B20 RuGe [P213], +0.75% biaxial strain in the (111) plane / PBEsol / energy relative to the unstrained structure 1.940 meV per atom / mean in-plane stress (negative in compression) 2.911 GPa
trigonal AlIn2P3 [No. 164], (0001) in-plane biaxial strain of -1% / CHGNet 0.3.0 (machine-learned potential) / energy relative to the unstrained structure 0.834 meV per atom / mean in-plane stress (negative in compression) -0.789 GPa
SiS2 [Pna21], +0.75% biaxial strain in the (001) plane / PBEsol / energy relative to the unstrained structure 0.483 meV per atom / mean in-plane stress (negative in compression) 0.472 GPa
rhombohedral Pb2Ge2STe3 [No. 160], +3.6% (0001) biaxial strain, out-of-plane dimension fixed / PET-OMat-S (machine-learned potential) / energy relative to the unstrained structure 18.60 meV per atom / mean in-plane stress (negative in compression) 2.550 GPa
rhombohedral YNa2KCl6 [No. 146], (0001) in-plane biaxial strain of +3% / LDA / energy relative to the unstrained structure 4.410 meV per atom / mean in-plane stress (negative in compression) 0.973 GPa
palmierite-type Nb2Ba3O8, (10-10) in-plane biaxial strain of -2% / LDA / energy relative to the unstrained structure 7.018 meV per atom / mean in-plane stress (negative in compression) -3.502 GPa
monoclinic NbGaO4 [No. 12], (010) in-plane biaxial strain of +4.5% / r²SCAN / energy relative to the unstrained structure 40.39 meV per atom / mean in-plane stress (negative in compression) 9.951 GPa
kesterite ZnCu2GeS4 [No. 82], (110) in-plane biaxial strain of -3% / rev-vdW-DF2 / energy relative to the unstrained structure 15.23 meV per atom / mean in-plane stress (negative in compression) -4.279 GPa
TlMnF3 [Pm-3m], +1% uniaxial strain along [001] / MACE-MPA-0 (machine-learned potential) / energy relative to the unstrained structure 0.339 meV per atom / axial stress under uniaxial loading (tensile positive) 0.665 GPa
cubic ZrTlAg3S4 [No. 215], (001) in-plane biaxial strain of +1% / SevenNet-l3i5 (machine-learned potential) / energy relative to the unstrained structure 0.729 meV per atom / mean in-plane stress (negative in compression) 0.411 GPa
RbMgAgTe2 [I-4m2], +1% uniaxial strain along [001] / mBEEF / energy relative to the unstrained structure 0.275 meV per atom / axial stress under uniaxial loading (tensile positive) 0.298 GPa
tetragonal Ag2BaSi2 [No. 139], +2% (110) biaxial strain, out-of-plane dimension fixed / PET-OMat-S (machine-learned potential) / energy relative to the unstrained structure 7.568 meV per atom / mean in-plane stress (negative in compression) 2.587 GPa
monoclinic BiRb2SbO4 [No. 5], uniaxially strained by +1.5% along [100] / PBEsol / energy relative to the unstrained structure 0.485 meV per atom / axial stress under uniaxial loading (tensile positive) 0.500 GPa
monoclinic Al2Ga2As3Sb [No. 5], (001) in-plane biaxial strain of -2% / r²SCAN / energy relative to the unstrained structure 8.270 meV per atom / mean in-plane stress (negative in compression) -2.780 GPa
monoclinic HgCu2GeTe2SSe [No. 8], +2.4% [001] uniaxial strain, lateral dimensions fixed / HSE06 / energy relative to the unstrained structure 3.882 meV per atom / axial stress under uniaxial loading (tensile positive) 2.022 GPa
tetragonal Nb4TiC4 [No. 87], uniaxially strained by -2% along [110] / PET-MAD-S 1.6 (machine-learned potential) / energy relative to the unstrained structure 5.781 meV per atom / axial stress under uniaxial loading (tensile positive) -7.510 GPa
orthorhombic MgCdS2 [No. 31], uniaxially strained by +1.2% along [001] / r2SCAN-L / energy relative to the unstrained structure 0.259 meV per atom / axial stress under uniaxial loading (tensile positive) 0.361 GPa
Hg2Zn2Se3Te [Cm], -1.2% biaxial strain in the (001) plane / Stillinger-Weber (force field) / energy relative to the unstrained structure 2.138 meV per atom / mean in-plane stress (negative in compression) -1.081 GPa
rhombohedral Ti2GaCuO6 [No. 146], (10-10) in-plane biaxial strain of -2.4% / MACE-MPA-0 (machine-learned potential) / energy relative to the unstrained structure 9.981 meV per atom / mean in-plane stress (negative in compression) -6.358 GPa
rhombohedral Sn6Si3Ge [No. 160], uniaxially strained by -0.5% along [11-20] / r2SCANh / energy relative to the unstrained structure 0.257 meV per atom / axial stress under uniaxial loading (tensile positive) -0.561 GPa
Cu4Ge2TeSSe4 [Cm], -1% biaxial strain in the (010) plane / PBEsol / energy relative to the unstrained structure 1.760 meV per atom / mean in-plane stress (negative in compression) -1.257 GPa
trigonal MgO [No. 156], [1-100]–[11-20] shear strain: +1.2% / rigid-ion Morse (force field) / energy relative to the unstrained structure 0.145 meV per atom / shear stress τ 0.318 GPa
hexagonal CuAl [No. 191], +2.4% [1-100] uniaxial strain, lateral dimensions fixed / TM (remark: doubtful) / energy relative to the unstrained structure 2.423 meV per atom
monoclinic PtVGe [No. 11], +4.5% (100) biaxial strain, out-of-plane dimension fixed / r²SCAN (remark: doubtful: two programs disagree under PBEsol) / energy relative to the unstrained structure 70.81 meV per atom